DFT results

r²SCAN, averaged at 300 K predicts that SrCa(TeO3)2 (P2_1/c) has a direction-averaged hole mass of 1.50 mₑ. r²SCAN, averaged at 300 K predicts that IrSbSe (Pca2_1) has a direction-averaged hole mass of 0.50 mₑ. r²SCAN, averaged at 300 K gives Zn2SnO4 (dizinc stannate) (Pbam) a direction-averaged hole mass of 4.137 mₑ. r²SCAN, averaged at 300 K predicts that In2ZrSi3O9 (P6_3/m) has a direction-averaged hole mass of 1.23 mₑ. PBE, averaged at 300 K gives GaAlTeO6 (P312) a direction-averaged hole mass of 3.278 mₑ. r²SCAN, averaged at 300 K gives BPS4 (boron thiophosphate) (I222) a direction-averaged hole mass of 1.90 mₑ. r²SCAN+rVV10, averaged at 300 K predicts that Mg3Sb2 (P-3m1) has a direction-averaged hole mass of 0.29 mₑ. As measured, it has a hole mass of 0.57 m_e (hexagonal, density-of-states). r²SCAN, averaged at 300 K predicts that MgCd2TeO6 (P2_1/c) has a direction-averaged hole mass of 2.83 mₑ. a calculation of effective masses (r²SCAN on HSE06's structure, without spin-orbit coupling) gives SrLaCuS3 (Pnma) a direction-averaged hole mass of 1.11 mₑ, a DOS effective mass of electrons m_de of 1.42 mₑ, a m*_e along the lightest axis of 0.55 mₑ, a heaviest principal electron mass of 2.26 mₑ, an interband spacing to the next-higher band at the electron band edge of 0.51 eV and a hole density-of-states effective mass of 1.05 mₑ. a calculation of effective masses (r²SCAN on HSE06's structure, without spin-orbit coupling) predicts that alpha-NaFeO2-type SrHfN2 has a direction-averaged hole mass of 0.53 mₑ, a DOS effective mass of electrons m_de of 0.77 mₑ, a m*_e along the lightest axis of 0.28 mₑ, a heaviest principal electron mass of 0.30 mₑ, an interband spacing to the next-higher band at the electron band edge of 4.82 eV and a valence-band density-of-states effective mass in r2SCAN of 0.93 mₑ. r²SCAN, averaged at 300 K gives CaNb2O4 (Pbcm) a direction-averaged hole mass of 0.71 mₑ. r²SCAN+rVV10, averaged at 300 K predicts that TlCu2I3 (Cmcm) has a direction-averaged hole mass of 0.80 mₑ. r²SCAN, averaged at 300 K predicts that Tl2CaZrS4 (C2/c) has a direction-averaged hole mass of 0.35 mₑ. r²SCAN, averaged at 300 K gives RbMnSb (P4/nmm) a direction-averaged hole mass of 0.93 mₑ. r²SCAN+D4, averaged at 300 K gives Li3BiSeBr4 (R3m) a direction-averaged hole mass of 3.64 mₑ. r²SCAN+rVV10, averaged at 300 K predicts that LiTlSe (P4/nmm) has a direction-averaged hole mass of 0.79 mₑ. r²SCAN, averaged at 300 K gives corundum (aluminum(III) oxide) a direction-averaged hole mass of 3.37 mₑ. r²SCAN+rVV10, averaged at 300 K gives CaInBr3 (Cmcm) a direction-averaged hole mass of 1.65 mₑ. r²SCAN+rVV10, averaged at 300 K gives ScSeI (Pmmn) a direction-averaged hole mass of 0.471 mₑ. r²SCAN, averaged at 300 K gives Ag2CaGeS4 (I222) a direction-averaged hole mass of 0.43 mₑ. r²SCAN, averaged at 300 K predicts that RbAuO2 (Cmcm) has a direction-averaged hole mass of 2.51 mₑ. a calculation of effective masses (r²SCAN on HSE06's structure, without spin-orbit coupling) predicts that SrCaSn2O6 (R3) has a direction-averaged hole mass of 3.85 mₑ, a DOS effective mass of electrons m_de of 0.38 mₑ, a m*_e along the lightest axis of 0.36 mₑ, a heaviest principal electron mass of 0.46 mₑ, an interband spacing to the next-higher band at the electron band edge of 3.58 eV and a hole density-of-states effective mass of 12.58 mₑ. r²SCAN, averaged at 300 K gives cubic strontium titanium trioxide (Pm-3m) a direction-averaged hole mass of 1.84 mₑ. r²SCAN+D4, averaged at 300 K gives beta-gallium monosulfide a direction-averaged hole mass of 0.55 mₑ.